Calculated properties

Formula, Symmetry, Functional, Spread of the absorption onset energy E_onset between polarisations [eV], ion-clamped dielectric constant within the independent-particle approximation (IPA), Optical absorption coefficient α at 589 nm [per μm], Theoretical maximum solar cell efficiency for a film 30 nm thick [%], expt.
Ti2O3, Pbcn, r2SCAN+U with independent particles and r2SCAN+U's gap, 0.04, 6.39, 11.56, 12.1, "Ti2O3 (R-3c): electronic permittivity = 31.2 (in the basal plane, IR reflectance oscillator fit)"